Calculations on Mo3InC2 in P6_3/mmc with DFT (r2SCAN) yield a density of 8.925 g/cc, a mean nearest-neighbor separation of 2.258 Å, an a-axis length of 3.103 Å, a c lattice constant of 19.04 Å and an average of the 12 shortest interatomic distances from the In site of 3.047 Å. Calculations on Y2Ga3Ge4 in C2/m (spin-paired calculation) with DFT (r2SCAN) yield a calculated bandgap of 0.00 eV. Calculations on Sc8Zr4ReCo2InSi2 in Immm with DFT (r2SCAN) yield a ΔE_f of -0.40 eV atom⁻¹. With DFT (r2SCAN), we obtain for MnCo4Ga5 in P4/mmm a modulus of rigidity of 76 GPa and a Young's modulus of 196 GPa. With DFT (r2SCAN), we obtain for LaNiAl4Ge2 in R-3m a calculated bandgap of 0.00 eV. With r²SCAN+U, we obtain for FeAl2O4 (iron aluminate) in I4_1/amd (T/K = 300) a cutoff frequency for 50% of the phonon heat transport in 100 nm grains of 130 cm^-1 and a cutoff frequency for 90% of the phonon heat transport in 100 nm grains of 396 cm^-1. With r²SCAN+rVV10, we obtain for Ba3TaAs3O(011) surface in Pnma (top layer BaAs, then BaAs and TaO, from the bulk band edges) a conduction band minimum below the vacuum level of 2.29 eV. Calculations on Li2SiS3 in Cc with DFT (PBEsol) yield a cell volume per atom of 19.4 Å³ per atom. With DFT (r2SCAN), we obtain for Mn5Si3-type Zr5Si3 an average energy of a set of vacancies of 2.47 eV. Calculations on Ru4Al3Ge in Pmmm with DFT (r2SCAN) yield a bulk modulus B of 228 GPa. With DFT (r2SCAN), we obtain for La2TeO6 (lanthanum orthotellurate) in P321 an ab-plane hole mass of 13 m_0 and an effective mass of holes in the c direction of 2.4 m_0. Calculations on F on O's site next to interstitial H in bixbyite In2O3 in Ia-3 with hybrid DFT (HSE06) yield a net magnetic moment of the defect with charge +2 of 0 Bohr magnetons. With r²SCAN+rVV10, we obtain for Rb2SrCdBi2 in Pmc2_1 a distance between the nearest cadmium and bismuth atoms of 3.03 Å, a distance between the nearest strontium and bismuth atoms of 3.42 Å and a distance between the nearest rubidium and bismuth atoms of 3.53 Å. With r²SCAN+rVV10, we obtain for RuSe in P4/nmm a resistivity × MFP, worst axis of 144 ×10⁻¹⁶ Ω m². Calculations on Fm-3m NdSb(100) on R-3m CuInO2(01-12) with r²SCAN+rVV10 (remark: this method failed a lab check: work of separation) yield an ideal work of separation of 1.03 J/m^2. With MVS, we obtain for ZnSeSC2O6F6 in R3 (remark: doubtful) a directionally averaged hole effective mass (harmonic mean) of 2.688 m_0. With DFT (PBEsol), we obtain for RbKAu4P2 in I-4 a directionally averaged hole effective mass (harmonic mean) of 0.175 m_0, a polycrystalline shear modulus in the Voigt-Reuss-Hill approximation of 5.02 GPa, a Hill-averaged Young's modulus of 14.36 GPa, an elastic stiffness c11 of 39.46 GPa and an elastic stiffness c12 of 15.74 GPa. With DD-PBE0, we obtain for rhombohedral bismuth ferrite (ε_[0001] = -0.5%, uniaxial) a net magnetization of 0.00 μB/atom. Experimentally, BiFeO3 (perovskite) has a saturation moment per atom of 0.01 μB (in a saturating field, 5 K, weak ferromagnetism of canted antiferromagnet, epitaxial film, SQUID magnetometry). With HSE06 + spin-orbit coupling, we obtain for NaCuZrS3 in Cmcm a n_i at 900 K of 3.1e+16 per cm³. With hybrid DFT (HSE06), we obtain for C in Immm a calculated bandgap of 1.36 eV. As measured, C (phase not stated) has a band gap of 5.48 eV (0 K, indirect). With DFT (r2SCAN), we obtain for B20 RuGe in P213 a ΔE_f of -0.27 eV atom⁻¹. Calculations on C54 titanium digermanide with optB88-vdW yield a DOS near E_F (about ±0.2 eV) of 0.370 states/eV per atom. Calculations on Ag4Au5 in I4/mmm with DFT (r2SCAN) yield an EFG tensor eigenvalue V_zz for Ag of -0.51 ×10²¹ V/m². With r²SCAN+U, we obtain for CoSO4 (cobalt sulfate) in Pnma (T/K = 600) a lattice thermal conductivity along the a axis within a single 100 nm grain of 1.8 W m-1 K-1, a grain-interior phonon thermal conductivity parallel to b at 100 nm grain size of 1.6 W m-1 K-1 and a c-axis lattice thermal conductivity of a single 100 nm grain of 1.4 W m-1 K-1.